DFT results

C₁₄H₁₂N₂O₃ in Cc
functional: r²SCAN+rVV10
n(C 2p) per atom summed over filled states: 2.7
DOS-weighted average of E − E_VBM over occupied C 2p states: -5.15 eV
n(H 1s) per atom summed over filled states: 0.7
DOS-weighted average of E − E_VBM over occupied H 1s states: -5.91 eV
n(O 2p) per atom summed over filled states: 4.4
DOS-weighted average of E − E_VBM over occupied O 2p states: -4.88 eV

Sc₄Pd₂ZnIn in R-3m
functional: r²SCAN
n(In 5s) per atom summed over filled states: 1.3
occupied In 5s band center relative to the Fermi level: -6.06 eV
n(In 5p) per atom summed over filled states: 2.8
occupied In 5p band center relative to the Fermi level: -2.34 eV

Ag₈GaAl₂ in C2/m
functional: r²SCAN
n(Ag 4d) per atom summed over filled states: 9.8
occupied Ag 4d band center relative to the Fermi level: -5.32 eV
n(Ga 4s) per atom summed over filled states: 1.5
occupied Ga 4s band center relative to the Fermi level: -6.43 eV
n(Ga 4p) per atom summed over filled states: 2.6
occupied Ga 4p band center relative to the Fermi level: -3.33 eV

Mg₃Ag₂Ga₉ in Immm
functional: r²SCAN
n(Ag 4d) per atom summed over filled states: 9.7
occupied Ag 4d band center relative to the Fermi level: -5.95 eV
n(Ga 4s) per atom summed over filled states: 1.2
occupied Ga 4s band center relative to the Fermi level: -6.75 eV
n(Ga 4p) per atom summed over filled states: 2.5
occupied Ga 4p band center relative to the Fermi level: -3.90 eV

PdCuAl in Cmcm
functional: r²SCAN
n(Pd 4d) per atom summed over filled states: 9.4
occupied Pd 4d band center relative to the Fermi level: -3.95 eV
n(Cu 3d) per atom summed over filled states: 9.7
occupied Cu 3d band center relative to the Fermi level: -3.16 eV
n(Al 3p) per atom summed over filled states: 2.3
occupied Al 3p band center relative to the Fermi level: -4.18 eV

C₃₀H₂₆I₂N₆Pd in P-1
functional: r²SCAN+rVV10
n(N 2p) per atom summed over filled states: 2.7
DOS-weighted average of E − E_VBM over occupied N 2p states: -5.95 eV
n(H 1s) per atom summed over filled states: 0.7
DOS-weighted average of E − E_VBM over occupied H 1s states: -6.11 eV
n(Pd 4d) per atom summed over filled states: 9.0
DOS-weighted average of E − E_VBM over occupied Pd 4d states: -1.64 eV

Y2Co2SiC in Immm
functional: r²SCAN
n(Y 4d) per atom summed over filled states: 2.0
occupied Y 4d band center relative to the Fermi level: -2.75 eV
n(Co 3d) per atom summed over filled states: 7.9
occupied Co 3d band center relative to the Fermi level: -2.31 eV
n(Si 3p) per atom summed over filled states: 3.1
occupied Si 3p band center relative to the Fermi level: -3.48 eV

C7H10CuN2O6 in P-1
functional: r²SCAN+rVV10
n(N 2p) per atom summed over filled states: 4.1
DOS-weighted average of E − E_VBM over occupied N 2p states: -5.86 eV
n(H 1s) per atom summed over filled states: 0.5
DOS-weighted average of E − E_VBM over occupied H 1s states: -6.47 eV
n(Cu 3d) per atom summed over filled states: 9.3
DOS-weighted average of E − E_VBM over occupied Cu 3d states: -2.01 eV

Y5Pd2In in I4/mcm
functional: r²SCAN
n(Y 4d) per atom summed over filled states: 1.9
occupied Y 4d band center relative to the Fermi level: -1.71 eV
n(Pd 4d) per atom summed over filled states: 9.3
occupied Pd 4d band center relative to the Fermi level: -3.59 eV
n(In 5s) per atom summed over filled states: 1.2
occupied In 5s band center relative to the Fermi level: -5.72 eV

Na₂FeTcF₈ in Cmmm
functional: r²SCAN+U
n(Fe 3d) per atom summed over filled states: 6.1
DOS-weighted average of E − E_VBM over occupied Fe 3d states: -2.99 eV
n(Tc 4d) per atom summed over filled states: 4.5
DOS-weighted average of E − E_VBM over occupied Tc 4d states: -4.35 eV
n(F 2p) per atom summed over filled states: 5.6
DOS-weighted average of E − E_VBM over occupied F 2p states: -4.89 eV

Cs₃BiV₂O₈ in P-3m1
functional: r²SCAN
n(Cs 5p) per atom summed over filled states: 5.9
DOS-weighted average of E − E_VBM over occupied Cs 5p states: -6.41 eV
n(Bi 6s) per atom summed over filled states: 1.7
DOS-weighted average of E − E_VBM over occupied Bi 6s states: -7.43 eV
n(Bi 6p) per atom summed over filled states: 1.2
DOS-weighted average of E − E_VBM over occupied Bi 6p states: -3.71 eV

SrCaB12 in P4/mmm
functional: r²SCAN
n(B 2p) per atom summed over filled states: 2.5
occupied B 2p band center relative to the Fermi level: -4.48 eV